Calculated properties

- ZnMn3O7·3H2O [R-3]: r2SCAN+U+rVV10 calculated VBM–CBM gap 2.31 eV
- Pd2Ag5Au4 [P2/m]: DFT-r2SCAN unscreened Drude ħω_p 6.01 eV, smallest eigenvalue of the unscreened plasma frequency tensor 4.50 eV, localised surface plasmon Q factor (−ε1/ε2) for 633 nm light 0.64, absorptance averaged over the solar spectrum in the opaque limit 31 %, luminous transmittance T_lum for a 10 nm thin film 30 %, width of the energy range where the principal components of Re ε differ in sign 0.00 eV